Within r²SCAN, crystalline PtV on amorphous Al2O3 (remark: a learned potential made the glass) is found to have a vacuum WF of the gate electrode with the dielectric removed of 4.562 eV and an unrelaxed work of separation of 2.838 J/m2. Within r²SCAN, a largely disordered CuHf gate on amorphous ZrO2, with 2 O/nm² at the interface (remark: a learned potential made the glass) is found to have a vacuum WF of the gate electrode with the dielectric removed of 3.848 eV and an unrelaxed work of separation of 4.159 J/m2. Al3Y on amorphous HfO2 was studied in r²SCAN (remark: a learned potential made the glass), where its vacuum WF of the gate electrode with the dielectric removed equals 3.20 eV and its unrelaxed work of separation equals 2.11 J/m2. a Mg3W gate on amorphous HfO2 was studied in r²SCAN (remark: a learned potential made the glass), where its vacuum WF of the gate electrode with the dielectric removed equals 3.479 eV. Within r²SCAN, a crystalline VN gate on amorphous ZrO2, with 4.5 O/nm² at the interface (remark: a learned potential made the glass) is found to have a vacuum WF of the gate electrode with the dielectric removed of 6.056 eV. Within r²SCAN, Ag3Mo on amorphous HfO2 (remark: a learned potential made the glass) is found to have a vacuum WF of the gate electrode with the dielectric removed of 4.156 eV and an unrelaxed work of separation of 0.735 J/m2. Within r²SCAN, a crystalline Cu3Ta gate on amorphous HfSiO4 (remark: a learned potential made the glass) is found to have a vacuum WF of the gate electrode with the dielectric removed of 4.307 eV and an unrelaxed work of separation of 1.766 J/m2. a crystalline Al3Ag gate on amorphous ZrO2 was studied in r²SCAN (remark: a learned potential made the glass), where its vacuum WF of the gate electrode with the dielectric removed equals 4.136 eV and its unrelaxed work of separation equals 2.113 J/m2. Within r²SCAN, a CaMo gate on amorphous HfSiO4 (remark: a learned potential made the glass) is found to have a vacuum WF of the gate electrode with the dielectric removed of 2.726 eV and an unrelaxed work of separation of 2.669 J/m2. a PbPt gate on amorphous ZrO2 was studied in r²SCAN (remark: a learned potential made the glass), where its vacuum WF of the gate electrode with the dielectric removed equals 3.83 eV and its unrelaxed work of separation equals 0.325 J/m2. Within r²SCAN, a crystalline Ni gate on amorphous ZrO2, with 2 O/nm² at the interface (remark: a learned potential made the glass) is found to have a vacuum WF of the gate electrode with the dielectric removed of 5.472 eV and an unrelaxed work of separation of 2.066 J/m2. a crystalline ZrAlN2 gate on amorphous Al2O3, with 4.5 O/nm² at the interface was studied in r²SCAN (remark: a learned potential made the glass), where its vacuum WF of the gate electrode with the dielectric removed equals 4.930 eV.